Simulation summary

Compound; Space group; System; Method; Result
TiCoP; Pnma; double counting: fixed, kelvin: 600; PBEsol+DMFT at 600 K with a fixed double counting; magnetic-ion character at the poorer band edge in DMFT, set to 0 if gapless or if a wide band determines the gap 0.0 %
fluorite-type nickel disilicide; -; double counting: fixed, kelvin: 600; PBEsol+DMFT at 600 K with a fixed double counting; magnetic-ion character at the poorer band edge in DMFT, set to 0 if gapless or if a wide band determines the gap 0.0 %
Ba2RhO4; I4/mmm; double counting: following, kelvin: 600; PBEsol+DMFT at 600 K; magnetic-ion character at the poorer band edge in DMFT, set to 0 if gapless or if a wide band determines the gap 0.0 %
Mn5Be7; P-3m1; double counting: fixed, kelvin: 600; PBEsol+DMFT at 600 K with a fixed double counting; magnetic-ion character at the poorer band edge in DMFT, set to 0 if gapless or if a wide band determines the gap 0.0 %
Ti2Mn2BeZn; C2/m; double counting: fixed, kelvin: 600; PBEsol+DMFT at 600 K with a fixed double counting; magnetic-ion character at the poorer band edge in DMFT, set to 0 if gapless or if a wide band determines the gap 0.0 %
BaYCo4P4; P4/mmm; -; PBEsol+DMFT at 600 K with a fixed double counting; magnetic-ion character at the poorer band edge in DMFT, set to 0 if gapless or if a wide band determines the gap 0.0 %
Cs2VBr6; I4/mmm; u: 7.0, double counting: following, kelvin: 600; PBEsol+DMFT at 600 K with U = 7 eV; magnetic-ion character at the poorer band edge in DMFT, set to 0 if gapless or if a wide band determines the gap 0.0 %
Co2Al3F15; P2; double counting: following, kelvin: 600; PBEsol+DMFT at 600 K; magnetic-ion character at the poorer band edge in DMFT, set to 0 if gapless or if a wide band determines the gap 93 %
Ba2La2Mn4O11; Cmmm; -; PBEsol+DMFT at 600 K; "magnetic-ion character at the poorer band edge in DMFT, set to 0 if gapless or if a wide band determines the gap 67 %; mean persistent Mn moment (DMFT) 3.9 Bohr magnetons"
Ni11Fe4S16; P-3m1; double counting: fixed, kelvin: 600; PBEsol+DMFT at 600 K with a fixed double counting; magnetic-ion character at the poorer band edge in DMFT, set to 0 if gapless or if a wide band determines the gap 0.0 %
CoSeS; Pmn2_1; double counting: fixed, kelvin: 600; PBEsol+DMFT at 600 K with a fixed double counting; magnetic-ion character at the poorer band edge in DMFT, set to 0 if gapless or if a wide band determines the gap 0.0 %
manganese(II) molybdate; I4_1/a; double counting: following, kelvin: 600; PBEsol+DMFT at 600 K; magnetic-ion character at the poorer band edge in DMFT, set to 0 if gapless or if a wide band determines the gap 1 %
TiFe5; F-43m; double counting: fixed, kelvin: 600; PBEsol+DMFT at 600 K with a fixed double counting; magnetic-ion character at the poorer band edge in DMFT, set to 0 if gapless or if a wide band determines the gap 0.0 %
Rb2Ni5Se5; I4/m; u: 8.0, double counting: fixed, kelvin: 600; PBEsol+DMFT at 600 K with U = 8 eV and a fixed double counting; magnetic-ion character at the poorer band edge in DMFT, set to 0 if gapless or if a wide band determines the gap 0.0 %
Lu2Co17; R-3m; double counting: fixed, kelvin: 600; PBEsol+DMFT at 600 K with a fixed double counting; magnetic-ion character at the poorer band edge in DMFT, set to 0 if gapless or if a wide band determines the gap 0.0 %
perovskite PbRuO3; Pnma; -; PBEsol+DMFT at 600 K; magnetic-ion character at the poorer band edge in DMFT, set to 0 if gapless or if a wide band determines the gap 0.0 %
CrSiO3; Pmma; double counting: following, kelvin: 600; PBEsol+DMFT at 600 K; magnetic-ion character at the poorer band edge in DMFT, set to 0 if gapless or if a wide band determines the gap 77 %
NaTlMnO4; P-3m1; double counting: following, kelvin: 600; PBEsol+DMFT at 600 K; magnetic-ion character at the poorer band edge in DMFT, set to 0 if gapless or if a wide band determines the gap 0.0 %